Computed values

Calculations on Mg2HfTiO6 (space group P4/mmm) with MACE-MPA-0 (machine-learned potential) yield a unit-cell volume of 125.8 Å³ and a number of formula units Z of 1.